Computed values

Compound  Space group  Functional  Energy separation between the two highest valence bands [eV]
orthorhombic Ba1 F1 O2 Sb1  #63  DFT (r2SCAN)  0.87
cubic Hf1 O6 Rb2 U1  #225  DFT (r2SCAN)  0.00